Calculated properties

Calculations on a missing arsenic atom in monoclinic Zn2As2O7 (C2/c, #15) (site (0.1, 0.0, 0.31), multiplicity 8, Wyckoff letter f) with HSE06 hybrid DFT yield a (3+/2+) triple donor level above the valence band of 0.01 eV, a (3+/2+) triple donor level below the conduction band of 4.18 eV, a (2+/+) double donor level above the valence band of 1.25 eV, a (2+/+) double donor level below the conduction band of 2.94 eV, a (+/−) transition level above the valence band of 1.91 eV and a (+/−) transition level below the conduction band of 2.29 eV.
Calculations on As vacancy in BaAs2 (Pc) (site 2a at 0.11 0.49 0.24) with DD-RSH-CAM yield a (+/−) transition level above the valence band of 0.55 eV and a (+/−) transition level below the conduction band of 0.23 eV.
Calculations on Sn on La's site in amorphous La2O3 (mean over sites) with HSE06 hybrid DFT (remark: this method failed its lab check; a learned potential made the glass) yield a (+/0) donor level above the valence band of 3.53 eV, a (+/0) donor level below the conduction band of 1.23 eV, a (0/−) acceptor level above the valence band of 2.15 eV, a (0/−) acceptor level below the conduction band of 2.61 eV, a (+/−) transition level above the valence band of 2.84 eV and a (+/−) transition level below the conduction band of 1.92 eV.
Calculations on a missing oxygen atom in monoclinic Se2O5 (P2_1/c, #14) (atomic position 4e: 0.21, 0.61, 0.88) with r²SCAN+rVV10 with HSE06 band edges (remark: From another starting structure this defect rearranged the whole cell, so a lower form exists, its energies are upper limits, and its levels may be wrong) yield a (0/2−) transition level above the valence band of 2.74 eV and a (0/2−) transition level below the conduction band of 1.94 eV.
With r²SCAN with HSE06 band edges, we obtain for silicon-site aluminum in tetragonal AgCuCdSiSe4 (I-4, #82) a (0/−) acceptor level above the valence band of 0.12 eV and a (0/−) acceptor level below the conduction band of 1.25 eV.
Calculations on oxygen-site iodine in Al25Hf12.5O62.5 glass (mean of the individual site values) with HSE06 hybrid DFT (remark: this method failed its lab check; a learned potential made the glass; the carrier often lies away from the defect) yield a (+/0) donor level above the valence band of 4.87 eV and a (+/0) donor level below the conduction band of 0.86 eV.
Calculations on N on S's site in NdSF (P4/nmm) with DD-RSH-CAM (remark: 4f levels left out) yield a (2+/+) double donor level above the valence band of 1.38 eV, a (2+/+) double donor level below the conduction band of 1.27 eV, a (+/−) transition level above the valence band of 1.54 eV and a (+/−) transition level below the conduction band of 1.10 eV.
With HSE06 hybrid DFT, we obtain for arsenic-site oxygen in monoclinic RhSbAs (P2_1/c, #14) (remark: further charges may be stable) a (+/−) transition level above the valence band of 0.26 eV and a (+/−) transition level below the conduction band of 0.33 eV.
Calculations on O vacancy in SrWO4 (P4/nbm) with HSE06 hybrid DFT yield a (2+/+) double donor level above the valence band of 2.92 eV, a (2+/+) double donor level below the conduction band of 2.42 eV, a (+/0) donor level above the valence band of 3.55 eV, a (+/0) donor level below the conduction band of 1.78 eV, a (0/−) acceptor level above the valence band of 5.29 eV and a (0/−) acceptor level below the conduction band of 0.05 eV.
Calculations on germanium-site antimony in olivine-type Ca2GeO4 with r²SCAN with HSE06 band edges yield a (+/0) donor level above the valence band of 3.41 eV, a (+/0) donor level below the conduction band of 2.06 eV, a (0/−) acceptor level above the valence band of 3.91 eV and a (0/−) acceptor level below the conduction band of 1.55 eV.
With HSE06 hybrid DFT, we obtain for sulfur-site phosphorus in tetragonal BaS3 (P-42_1m, #113) (Wyckoff site 2c, atomic coordinates 0, 0.5, 0.21) a (+/0) donor level above the valence band of 0.56 eV, a (+/0) donor level below the conduction band of 1.91 eV, a (0/−) acceptor level above the valence band of 0.97 eV and a (0/−) acceptor level below the conduction band of 1.50 eV.
Calculations on interstitial H in Mg4HgS5 (R3m) with DD-RSH-CAM yield a (+/−) transition level above the valence band of 2.34 eV and a (+/−) transition level below the conduction band of 0.82 eV.